Calculated properties

When tetragonal Ti$_{2}$NiAu (space group P4mm) (-2.4% isotropic strain within the (100) plane) is calculated with MACE-MPA-0 (machine-learned potential), the lowest ω$_{opt}$(Γ) (< 0 if imaginary) is 114.5 cm⁻¹.